Compound	Space group	Theory	Result
LiCdPaS4	#74	r2SCAN meta-GGA	Vzz(Pa) 22.8 ×10²¹ V/m²; ηQ(Pa) 0.30
Sc3Mg2Cu	#123	r2SCAN meta-GGA	Vzz(Mg) -0.77 ×10²¹ V/m²; ηQ(Mg) 0.00; magnitude of e²qQ/h at the Mg site 3.69 MHz; max. NQR freq. (Mg) 1.11 MHz; Vzz(Cu) 0.50 ×10²¹ V/m²; ηQ(Cu) 0.00
C2H4N4O	#14	r²SCAN+rVV10	Vzz(O) -13.2 ×10²¹ V/m²; ηQ(O) 0.57; magnitude of e²qQ/h at the O site 8.16 MHz; max. NQR freq. (O) 2.32 MHz
K3Ba3IrO8	#166	r2SCAN meta-GGA	Vzz(K) 4.10 ×10²¹ V/m²; ηQ(K) 0.17; magnitude of e²qQ/h at the K site 5.98 MHz; max. NQR freq. (K) 3.00 MHz; Vzz(Ba) 27.7 ×10²¹ V/m²; ηQ(Ba) 0.49